Computed values

- MgInNpCl6 (P-31c): r2SCAN+U average Bader charge of Mg 1.74 e, average Bader charge of In 0.85 e, average Bader charge of Np 2.12 e, average Bader charge of Cl -0.79 e